Simulation summary

Calculations on Pna21 CdP2(100) on Pnma NdGaO3(100) with r²SCAN+rVV10 with HSE06 band edges (remark: 4f levels left out) yield a valence offset (film less substrate) of 2.87 eV and a conduction offset (film less substrate) of -0.68 eV.
With r2SCAN meta-GGA, we obtain for SrLa8Co4 (I4/m) a shear modulus of 7.7 GPa, a Young's modulus of 21.3 GPa, a Poisson ratio of 0.38, a density of 5.75 g/cm³, a hydrostatic bulk modulus of 27.4 GPa and a universal anisotropy index of 2.1.
Calculations on a F_Se center in 2H-molybdenum diselenide with DD-RSH-CAM yield a transition level above valence band (+1/0) of 0.53 eV and a transition level below conduction band (+1/0) of 0.86 eV.
With HSE06 hybrid DFT, we obtain for Ba2GeTe2Se2 (P21/m) an electronic permittivity of 6.10, a refractive index of 2.47, a birefringence of 0.114, a reflectance below the gap of 0.179 and an electronic polarisability of 35.5 Å³ per formula unit.